orthorhombic BaSiO3(001) on a rhombohedral PrAlO3(10-11) substrate | r2SCAN+rVV10 | work of separation 1.17 J/m² | shortest distance across 2.39 Å | interface dipole -0.599 eV
interface between CuZn(110) and ZrSiO4(101) | r2SCAN+rVV10 (remark: this method failed a lab check: a work of adhesion's change between two substrates) | work of separation 1.10 J/m² | work of adhesion (at most twice the metal's surface energy) 1.10 J/m² | contact angle 108 degrees